r2SCAN+D4 predicts that Bi2Se in P-3m1, trigonal has a total spin moment of 0.00 μB per formula unit.
GGA-PBEsol gives MnFe2Pt2Co7 in Pmm2, orthorhombic (remark: another spin order may be lower) a total magnetic moment per formula unit of 20.94 μB.
r²SCAN predicts that Sc2Os3Al in P63/mmc has a net moment per formula unit of 0.00 μB.
r²SCAN gives Li2Ba2Ir2O9 in P-3m1, trigonal a total magnetic moment of 6.0 μB/formula unit.